1. trigonal KBaSrPt (P3m1): r2SCAN+rVV10 volume of the unit cell 194.1 Å³, number of atoms in the cell 4
2. monoclinic SnSiO₄ (C2): DFT (PBE) volume of the unit cell 450.8 Å³, number of formula units Z 4
3. orthorhombic ScSnSbO₆ (Cmmm): r2SCAN meta-GGA volume of the unit cell (Z = 4) 430.9 Å³
4. Ni6Zn2C (Fm-3m): revTPSS volume of the unit cell 372.2 Å³, number of formula units Z 4
5. triclinic Cu₃AgZn₂Sn₂S₈ (P1): PET-OMat-S (machine-learned potential) volume of the unit cell (Z = 1) 339.1 Å³
6. orthorhombic CuHg₂Te₂I (Cmc2₁): r2SCAN+rVV10 volume of the unit cell 777.6 Å³, number of atoms in the cell 24
7. tetragonal ScIrPtSn (I-4m2): OFR2 volume of the unit cell 133.7 Å³, number of atoms in the cell 8
8. Ga3PO7 (R3m): DFT (PBEsol) volume of the unit cell (hexagonal axes) 366.5 Å³, number of formula units Z 3
9. half-Heusler TiPtSn (F-43m): rSCAN volume of the unit cell (Z = 4) 236.7 Å³
10. triclinic Ag₆Mo₁₀O₃₃ (P-1): PBE+D3 volume of the unit cell 662.5 Å³, number of atoms in the cell 49, volume per atom 13.52 Å³
11. triclinic MgGe₂O₅ (P-1): r2SCAN meta-GGA volume of the unit cell (Z = 2) 162.1 Å³
12. trigonal In₂GaPAs₂ (P3m1): DFT (PBEsol) volume of the unit cell (Z = 1) 152.5 Å³, volume per atom 25.42 Å³
13. trigonal Ir₃P₃I₅Cl (P31m): MACE-MPA-0+D3(BJ) (machine-learned potential) volume of the unit cell 301.8 Å³, number of atoms in the cell 12
14. rhombohedral SiZr₃SnO₁₀ (R3m): MACE-MPA-0 (machine-learned potential) volume of the unit cell (hexagonal axes, 45 atoms) 483.3 Å³, volume per atom 10.74 Å³
15. rhombohedral TiInO₃ (R3c): PET-OMat-S (machine-learned potential) volume of the unit cell (hexagonal axes, 30 atoms) 359.1 Å³
16. WTeO6 (P4mm): PET-OMat-S (machine-learned potential) (remark: doubtful) volume of the unit cell (8 atoms) 112.6 Å³